Computed values

- Sc₀.₃₇₅Y₀.₆₂₅AlO₃ (Pnma, No. 62), random substitutional alloy: HSE06 theoretical E_g^SOC 6.52 eV
- tantalum hemicarbide (P3̄1m, No. 162): r2SCAN theoretical E_g^SOC 0.00 eV; vs experiment: Ta2C (hexagonal L'3 type, P63/mmc): band gap = 0 eV (a metal, no gap)
- AuGeTe (Pca2₁, No. 29): HSE06 theoretical E_g^SOC 0.00 eV
- Ra₂Mn₃Sb₂O₂ (I4/mmm, No. 139): r2SCAN theoretical E_g^SOC 0.00 eV
- NbNiIrAl (I4̄m2, No. 119): r2SCAN theoretical E_g^SOC 0.00 eV
- Sr₂Cu₄SnGe₃ (P4̄m2, No. 115): r2SCAN theoretical E_g^SOC 0.00 eV
- Na₄NpSb₃Te₈ (R3̄m, No. 166): r2SCAN+rVV10 theoretical E_g^SOC 0.55 eV
- Ag₆AuSn (Pmm2, No. 25): r2SCAN theoretical E_g^SOC 0.00 eV
- Pd2AuIn2 (P4/mbm): r2SCAN theoretical E_g^SOC 0.00 eV
- PtRuP₈F₂₄ (C2, No. 5): HSE06+D3 theoretical E_g^SOC 2.99 eV, mass density 2.93 g/cm3, energy relative to the most stable decomposition products 86 meV atom⁻¹
- Sr₂Ag₄Sn₃Sb (P4̄m2, No. 115): r2SCAN theoretical E_g^SOC 0.00 eV
- simple cubic antimony: r2SCAN+rVV10 theoretical E_g^SOC 0.00 eV; vs experiment: Sb (amorphous): band gap = 0.1 eV
- Zr₃Pt₃ZnIn₂ (Amm2, No. 38): r2SCAN theoretical E_g^SOC 0.00 eV
- Ba₅AsI₅ (C2/m, No. 12): HSE06 theoretical E_g^SOC 0.00 eV
- Sr₃Sc₂Bi₄ (C2/m, No. 12): r2SCAN+rVV10 theoretical E_g^SOC 0.00 eV
- Pt₃Se₄ (R3̄m, No. 166): HSE06 theoretical E_g^SOC 0.00 eV
- Sr₁.₅Ba₁.₅V₂O₈ (R3̄m, No. 166), random substitutional alloy: HSE06 theoretical E_g^SOC 5.32 eV, theoretical E_g^dir 5.57 eV, theoretical bowing constant of the band gap 0.03 eV
- Ca₄ZrTi₃Si₄O₂₀ (P1̄, No. 2): HSE06 theoretical E_g^SOC 4.85 eV
- Na₂Pd₃Sn₂ (R3̄m, No. 166): r2SCAN theoretical E_g^SOC 0.00 eV
- ScHf₅Fe₆ (Immm, No. 71): r2SCAN theoretical E_g^SOC 0.00 eV
- Ni5Rh6Ir (Cmmm): r2SCAN theoretical E_g^SOC 0.00 eV
- Ce₂NpHfN₄ (P2/m, No. 10): r2SCAN theoretical E_g^SOC 0.00 eV